DFT results

- rhombohedral EuOF: r2SCAN meta-GGA S<sub>vib</sub>(50 K) 4.2 J/(mol K), S<sub>vib</sub>(100 K) 18.0 J/(mol K), S<sub>vib</sub>(200 K) 47.7 J/(mol K), S<sub>vib</sub>(298 K) 71.4 J/(mol K), S<sub>vib</sub>(600 K) 119.4 J/(mol K), S<sub>vib</sub>(1000 K) 156.6 J/(mol K)